Calculated properties

Task: estimate the r2SCAN+rVV10 result for La4P2Te (R-3m).
Answer: saturation magnetisation μ_0M_s 0.12 T and spin polarisation at the Fermi level -18 %

Task: estimate the r²SCAN result for Co₂Ni₆Rh (#12).
Answer: saturation magnetisation μ_0M_s 1.09 T and spin polarisation at the Fermi level -72 %

Q: What does r2SCAN+rVV10 give for LiUSnS₄ (#74)?
A: The saturation magnetisation μ_0M_s is 0.11 T and the spin polarisation at the Fermi level is 5 %.

Q: What does r2SCAN+rVV10 give for Sr₂Eu₂P₂O (#139)?
A: The saturation magnetisation μ_0M_s is 0.93 T and the spin polarisation at the Fermi level is 80 %.

Task: estimate the r2SCAN+U result for Cu6RhF12 (R-3).
Answer: saturation magnetisation μ_0M_s 0.16 T and spin polarisation at the Fermi level -100 %

Task: estimate the r²SCAN result for Na₄MnPu₃S₈ (#166).
Answer: saturation magnetisation μ_0M_s 0.29 T and spin polarisation at the Fermi level 100 %

Task: estimate the r2SCAN+U result for Tl₂Ni₃F₈ (#12).
Answer: saturation magnetisation μ_0M_s 0.34 T

Task: estimate the r²SCAN result for Li₄EuN₂ (#141).
Answer: saturation magnetisation μ_0M_s 0.88 T and spin polarisation at the Fermi level 91 %

Task: estimate the r²SCAN result for La₂Rh₄BiSb₃ (#115).
Answer: saturation magnetisation μ_0M_s 0.049 T and spin polarisation at the Fermi level 0.0 %

Q: What does r²SCAN give for Ba4SnGe (C2/c)?
A: The saturation magnetisation μ_0M_s is 0.027 T and the spin polarisation at the Fermi level is 68 %.

Q: What does r2SCAN+U give for Ag₂NiMnO₄ (#10)?
A: The saturation magnetisation μ_0M_s is 0.00 T and the FM stabilisation energy against the most favourable competing order is -24 meV per magnetic atom.

Task: estimate the r²SCAN result for CaY₅Mg₄ (#123).
Answer: saturation magnetisation μ_0M_s 0.005 T and spin polarisation at the Fermi level 1 %

Q: What does r²SCAN give for CaYRh6B4 (Pmmm)?
A: The saturation magnetisation μ_0M_s is 0.015 T and the spin polarisation at the Fermi level is 7 %.

Q: What does r²SCAN give for MnCoP₆ (#12)?
A: The saturation magnetisation μ_0M_s is 0.19 T and the spin polarisation at the Fermi level is -93 %.

Q: What does r²SCAN give for Ni₉Al₂Si (#123)?
A: The saturation magnetisation μ_0M_s is 0.19 T and the spin polarisation at the Fermi level is -67 %.

Task: estimate the r²SCAN result for BaLa₂ScO₅ (#71).
Answer: saturation magnetisation μ_0M_s 0.067 T and spin polarisation at the Fermi level 27 %

Task: estimate the r²SCAN result for CrCoNiGa (#216).
Answer: saturation magnetisation μ_0M_s 1.00 T and spin polarisation at the Fermi level 88 %

Q: What does r²SCAN give for Na3LiCuTeO6 (C2)?
A: The saturation magnetisation μ_0M_s is 0.089 T.

Q: What does r²SCAN give for PdPt₄ (#71)?
A: The saturation magnetisation μ_0M_s is 0.21 T and the spin polarisation at the Fermi level is -17 %.

Task: estimate the r²SCAN result for MgNi₉Sb₂ (#123).
Answer: saturation magnetisation μ_0M_s 0.073 T and spin polarisation at the Fermi level -40 %

Task: estimate the r²SCAN result for Am₃SbO₇ (#2).
Answer: saturation magnetisation μ_0M_s 1.33 T

Q: What does r²SCAN give for Ba4Cu6F19 (I23)?
A: The saturation magnetisation μ_0M_s is 0.14 T and the spin polarisation at the Fermi level is -100 %.

Q: What does r2SCAN+U give for Ra₄Nb₃VO₁₂ (#229)?
A: The saturation magnetisation μ_0M_s is 0.082 T and the spin polarisation at the Fermi level is -100 %.

Task: estimate the r²SCAN result for BaCuIrO₅ (#2).
Answer: saturation magnetisation μ_0M_s 0.046 T and spin polarisation at the Fermi level 23 %